Computed values

When PtGeS (space group P213) is calculated with G0W0@r2SCAN, with spin-orbit coupling where it matters, at 300 K, the electron DOS effective mass (G0W0) is 6.46 m₀.